At the DFT (r2SCAN) level, AgCo2SeCl3 [P2221] shows a unit cell volume (Z = 2) of 359.7 Å³.

According to DFT (PBE), Hg3Se2Te [P-3m1] has a unit cell volume of 155.7 Å³ and a number of atoms in the cell of 6.

At the DFT (r2SCAN) level, Hf2ZrRh3 [P-3m1, No. 164] shows a volume of the unit cell of 104.8 Å³ and a number of formula units Z of 1.

At the DFT (r2SCAN) level, ScZrSi2 [P2_1/m, No. 11] shows a cell volume (8 atoms) of 142.5 Å³.

At the r2SCAN+rVV10 level, K3S3Cl [Ama2] shows a unit cell volume (Z = 4) of 822.6 Å³ and a volume per atom of 29.38 Å³.

According to DFT (PBEsol), MoCu2B4 [Immm, No. 71] has a unit cell volume of 122.7 Å³ and a number of formula units Z of 2.

According to PET-OMat-S (machine-learned potential), Ca4Ir2TiPtN4 [Fmmm] has a conventional cell volume (48 atoms) of 795.3 Å³ and a volume per atom of 16.57 Å³.

According to MACE-MPA-0 (machine-learned potential), Cs2MnCl4 [I4/mmm] (remark: not the ground state) has a cell volume V (14 atoms) of 459.4 Å³.

According to MEAM (force field), Mn3Fe2Co2 [Cm] has a cell volume V (14 atoms) of 164.7 Å³.

At the r2SCAN+D3(BJ) level, ordered TaMo0.5W0.5S4 [Pmm2, No. 25] shows a unit cell volume of 224.5 Å³ and a number of atoms in the cell of 12.

At the DFT-LDA level, UPd2Ga2 [I4/mmm, No. 139] shows a cell volume V (Z = 2) of 170.0 Å³.

At the DFT (r2SCAN) level, Zn2OS [Pmmn, No. 59] shows a cell volume of 108.6 Å³ and a number of formula units Z of 2.

According to DFT (r2SCAN), Co3Ga [I4/mmm, No. 139] has a cell volume of 92.64 Å³ and a number of formula units Z of 2.

According to r2SCAN+rVV10, CsCuTe3Se [P212121] has a conventional cell volume of 797.3 Å³, a number of atoms in the cell of 24 and a volume per atom of 33.22 Å³.

At the DFT (PBEsol) level, MgLi2SiS4 [I-42m, No. 121] shows a unit cell volume of 315.4 Å³, a number of atoms in the cell of 16 and a volume per atom of 19.71 Å³.

According to r2SCAN+rVV10, TlPd3O4 [Fm-3m, No. 225] has a unit cell volume (64 atoms) of 880.6 Å³.